Calculated properties

InNbO4 (space group Cmcm) by PBEsol → unit cell volume (Z = 4) 352.1 Å³, volume per atom 14.67 Å³